Crystal  Symmetry  System  Method  Remark  Result
A15 Mo3Ge  -  -  PBEsol+DMFT  -  electronic specific heat coefficient Cel/T 5.392 mJ/(mol K²)
Mn3FeP4  Pm  -  r2SCAN  -  formation energy relative to the convex hull 4 meV/atom; cohesive energy per atom 4.01 eV/atom; N(EF) 0.36 per eV per atom; bare electronic specific heat coefficient γ 6.80 mJ/(mol K²); mass density 5.93 g/cm^3
monoclinic Ag1 Bi2 Se4 Sn1  P2/m  -  r2SCAN+rVV10  -  formation energy relative to the convex hull 101 meV/atom; cohesive energy per atom 3.11 eV/atom; N(EF) 0.31 per eV per atom; bare electronic specific heat coefficient γ 5.76 mJ/(mol K²); mass density 7.71 g/cm^3; ΔEf with SOC -0.271 eV/atom
melt-quenched amorphous lanthanum-oxygen (40 at.% La and 60 at.% O)  -  -  r2SCAN+rVV10  a learned potential made the glass  vibrational entropy (300 K) 3.33 k_B per atom; vibrational zero-point energy 45.8 meV/atom
orthorhombic B3 F1 Mg5 O9  Pnma  -  r2SCAN  -  CV at 50 K 13 J/(mol K); CV at 100 K 79 J/(mol K); CV at 200 K 209 J/(mol K); CV at 298 K 286 J/(mol K); CV at 600 K 385 J/(mol K); CV at 1000 K 423 J/(mol K)
monoclinic Pt1 Ta1 Te2  P21/c  -  r2SCAN+rVV10  -  formation energy relative to the convex hull 126 meV/atom; cohesive energy per atom 5.27 eV/atom; N(EF) 0.53 per eV per atom; bare electronic specific heat coefficient γ 5.00 mJ/(mol K²); mass density 10.7 g/cm^3; ΔEf with SOC -0.382 eV/atom
cubic Cl1 Cu6 O8 Sc1  Fm-3m  -  r2SCAN  -  formation energy relative to the convex hull 0.0 meV/atom; cohesive energy per atom 4.50 eV/atom; N(EF) 0.12 per eV per atom; bare electronic specific heat coefficient γ 4.5 mJ/(mol K²); mass density 5.28 g/cm^3
Ni2GaGe  P63/mmc  -  PBEsol+DMFT  -  electronic specific heat coefficient Cel/T 3.292 mJ/(mol K²)
tetragonal Ag1 Pd1 Zn14  P4/mmm  -  r2SCAN  -  formation energy relative to the convex hull 46 meV/atom; cohesive energy per atom 1.80 eV/atom; N(EF) 0.28 per eV per atom; bare electronic specific heat coefficient γ 10.6 mJ/(mol K²); mass density 8.27 g/cm^3
monoclinic Ce2 Rb3 S6 Zr1  C2/m  -  r2SCAN+rVV10  -  formation energy relative to the convex hull 47 meV/atom; cohesive energy per atom 4.93 eV/atom; N(EF) 0.28 per eV per atom; bare electronic specific heat coefficient γ 8.0 mJ/(mol K²); mass density 4.11 g/cm^3
Au4SnSb3  Pm-3m  -  r2SCAN  -  formation energy relative to the convex hull 25 meV/atom; cohesive energy per atom 3.11 eV/atom; N(EF) 0.42 per eV per atom; bare electronic specific heat coefficient γ 7.92 mJ/(mol K²); mass density 11.41 g/cm^3; ΔEf with SOC -0.039 eV/atom
rhombohedral Al2 Co3  R-3m  uniaxial [0001] strain of -1.6%  PBEsol+DMFT  -  electronic specific heat coefficient Cel/T 43.525 mJ/(mol K²)
1111-type CaFeAsF  -  -  r2SCAN  -  CV at 50 K 19.2 J/(mol K); CV at 100 K 52.8 J/(mol K); CV at 200 K 82.8 J/(mol K); CV at 298 K 91.2 J/(mol K); CV at 600 K 97.6 J/(mol K); CV at 1000 K 98.8 J/(mol K)
CoPd2  Immm  -  r2SCAN  -  phonon entropy Sph(50 K) 9.0 J/(mol K); phonon entropy Sph(100 K) 33.9 J/(mol K); phonon entropy Sph(200 K) 75.3 J/(mol K); phonon entropy Sph(298 K) 102.9 J/(mol K); phonon entropy Sph(600 K) 153.6 J/(mol K); phonon entropy Sph(1000 K) 191.7 J/(mol K)
triclinic Hf1 Pt2 Se6 Te2 Ti1  P1  -  PBEsol+DMFT  -  electronic specific heat coefficient Cel/T 4.37 mJ/(mol K²)
orthorhombic N3 Sc1 Zr2  Immm  -  r2SCAN  -  formation energy relative to the convex hull 2 meV/atom; cohesive energy per atom 7.01 eV/atom; N(EF) 0.26 per eV per atom; bare electronic specific heat coefficient γ 3.60 mJ/(mol K²); mass density 6.31 g/cm^3
orthorhombic In1 Si3 Sr4  Pmm2  -  r2SCAN  -  formation energy relative to the convex hull 20 meV/atom; cohesive energy per atom 3.48 eV/atom; N(EF) 0.22 per eV per atom; bare electronic specific heat coefficient γ 4.16 mJ/(mol K²); mass density 3.81 g/cm^3
monoclinic Rh2 Sr5 Zn5  C2/m  -  r2SCAN  -  formation energy relative to the convex hull 48 meV/atom; cohesive energy per atom 2.55 eV/atom; N(EF) 0.51 per eV per atom; bare electronic specific heat coefficient γ 14.5 mJ/(mol K²); mass density 4.95 g/cm^3
L12 TiPd3  Pm-3m  -3% biaxial strain parallel to (111)  PBEsol+DMFT  -  electronic specific heat coefficient Cel/T 3.664 mJ/(mol K²)
monoclinic Ce1 La3 N6 Nd2  C2/m  -  r2SCAN  -  formation energy relative to the convex hull 1 meV/atom; N(EF) 0.24 per eV per atom; bare electronic specific heat coefficient γ 6.8 mJ/(mol K²); mass density 7.33 g/cm^3
tetragonal Nd1 O1 Sb1 Zn1  P4/nmm  element: Zn  r2SCAN, harmonic  -  upper-to-lower edge frequency ratio of the lowest phonon band gap (r2SCAN, 1 if no gap) 1.41; zero-point energy EZP from r2SCAN phonons 34.2 meV/atom; vibrational contribution to the entropy at 298 K using the r²SCAN functional 140.0 J/(mol K); average vibrational frequency of Zn (r2SCAN) 121 cm-1; mean force constant of Zn (r2SCAN) 65 N/m; 1D u_rms(Zn) at 0 K (r2SCAN) 0.0516 angstrom
orthorhombic Ag1 Al6 Co5  Cmmm  -  PBEsol+DMFT  -  electronic specific heat coefficient Cel/T 43.36 mJ/(mol K²)
orthorhombic Ni4 Pt3  Imm2  -  PBEsol+DMFT  -  electronic specific heat coefficient Cel/T 61.530 mJ/(mol K²)
rhombohedral Cr6 V2 W1  R-3  -  r2SCAN  -  formation energy relative to the convex hull 100 meV/atom; cohesive energy per atom 4.17 eV/atom; N(EF) 0.75 per eV per atom; bare electronic specific heat coefficient γ 15.84 mJ/(mol K²); mass density 8.37 g/cm^3; ΔEf with SOC 0.084 eV/atom
Fe5Al8  I-43m  -  r2SCAN  -  formation energy relative to the convex hull 43 meV/atom; cohesive energy per atom 4.21 eV/atom; N(EF) 0.39 per eV per atom; bare electronic specific heat coefficient γ 12.0 mJ/(mol K²); mass density 4.81 g/cm^3
Mn2AgZn9  P4/mmm  -  r2SCAN  -  formation energy relative to the convex hull 15 meV/atom; cohesive energy per atom 1.95 eV/atom; N(EF) 0.29 per eV per atom; bare electronic specific heat coefficient γ 8.2 mJ/(mol K²); mass density 7.85 g/cm^3
monoclinic Ce3 O6 Rb2  C2/m  -  self-consistent phonons (a learned potential corrected by r2SCAN, on DFT's structure as the potential relaxed it when warm)  -  temperature above which the structure is dynamically stable by SCPH with a machine-learning potential corrected to r2SCAN 0.0 K; anharmonicity measure σ^A at 300 K without zero-point motion (SCPH, r2SCAN-corrected potential) 0.23; lowest static phonon frequency among unit-cell-doubling modes at 300 K from SCPH using an r²SCAN-corrected interatomic potential 34 cm-1; static-limit frequency of the softest q = 0 optical phonon at 300 K from SCPH with a machine-learned force field corrected to r²SCAN 49 cm-1; static ω_min in the supercell (SCPH, r2SCAN-corrected ML potential, T = 300 K) 33 cm-1; SCPH vibrational entropy S_vib at 300 K (r2SCAN-corrected potential) 328 J/(mol K)
orthorhombic B4 Cr1 W3  Imm2  uniaxial [100] strain of -0.75%  PBEsol+DMFT  -  electronic specific heat coefficient Cel/T 10.720 mJ/(mol K²)
monoclinic Bi1 Ga1 Te1  Pm  -  r2SCAN+rVV10  -  phonon entropy Sph(50 K) 31.5 J/(mol K); phonon entropy Sph(100 K) 65.1 J/(mol K); phonon entropy Sph(200 K) 110.1 J/(mol K); phonon entropy Sph(298 K) 138.6 J/(mol K); phonon entropy Sph(600 K) 189.9 J/(mol K); phonon entropy Sph(1000 K) 228.0 J/(mol K)
trigonal Ba1 Sb2 Sr2  P-3m1  -  r2SCAN+rVV10  -  CV at 50 K 73.0 J/(mol K); CV at 100 K 106.5 J/(mol K); CV at 200 K 119.5 J/(mol K); CV at 298 K 122.5 J/(mol K); CV at 600 K 124.0 J/(mol K); CV at 1000 K 124.5 J/(mol K)
tetragonal Ir1 Ni1  P4/mmm  -  PBEsol  -  lowest Γ-point phonon frequency excluding acoustic modes (imaginary reported as negative) 198.9 cm-1; mean linear thermal expansivity at 300 K 8.107 10⁻⁶/K; in-plane (⊥ c) coefficient of linear thermal expansion at 300 K 6.251 10⁻⁶/K; linear thermal expansion coefficient parallel to the c axis at 300 K 11.82 10⁻⁶/K; mode-averaged Grüneisen parameter at T = 300 K 2.284; Cp (300 K) 49.34 J/(mol K)
tetragonal C1 Fe2 Mg1 Mn1  P4/mmm  -  r2SCAN  -  formation energy relative to the convex hull 95 meV/atom; cohesive energy per atom 4.31 eV/atom; N(EF) 0.46 per eV per atom; bare electronic specific heat coefficient γ 5.35 mJ/(mol K²); mass density 5.52 g/cm^3